PtCu15Au4 in No. 123 by r²SCAN => ε2^inter(3 eV) 7.9, ε2^inter(5 eV) 5.1